Simulation summary

| crystal | space group | functional | result |
|---|---|---|---|
| Na2HfF6 | P21/c | DFT (r2SCAN) | unit cell volume (36 atoms) 470.5 Å³ |
| PtPdPb | C2/m | r2SCAN+SOC | unit cell volume (12 atoms) 220.8 Å³; volume per atom 18.40 Å³ |